{"compound": "triclinic Ga₂HgS₂Se₂", "space_group": "P1", "system": "neutral vacant S site (Vac_S) (site 2 of 2), 35-atom cell", "method": "hybrid DFT (HSE06)", "average outward breathing displacement of the defect's nearest neighbours [Å]": -0.292, "max. displacement of host atoms [Å]": 1.322}